Computed values

Crystal & Space group & Case & Functional & κ_L (isotopically pure) [W m⁻¹ K⁻¹] & Heat capacity at constant volume (C_v) [MJ/(m³ K)] & Heat-capacity-weighted relative anharmonic linewidth (% of phonon frequency) & Size of cubic forces relative to harmonic forces in per cent for classical thermal motion \\
\hline
Ce3Au3Bi4 & I-43d & at 600 K & r2SCAN+rVV10 & 0.77 & 1.53 & 3.8 & 29 \\